DFT results

Calculations on Rb2NaNbO4 [I-42m] with r2SCAN yield a unit-cell volume (16 atoms) of 334.0 Å³.
Calculations on ScPd2In2 [P-3m1] with PET-OMAD-S (machine-learned potential) yield a cell volume V (Z = 1) of 97.68 Å³.